Q: What does HSE06+SOC give for the Hg0.0625Mg0.9375S0.9375Te0.0625–InAlP (43.75% In) heterointerface, coherently strained to (110)-oriented Ge?
A: The computed second layer's gap is 2.196 eV.